{"formula": "Sc2Co2Sn", "sg": "Cmmm", "xc": "DFT (r2SCAN)", "resistivity–mean free path product along the worst axis [×10⁻¹⁶ Ω m²]": 40.4, "charge-current spin polarization P_j [%]": 35}